PoSe in P4/mmm by GGA-PBEsol (remark: doubtful: the cell and its end members may not have kept one structure) -> energy of mixing from Po and Se in the Pm-3m structure -10.27 meV/atom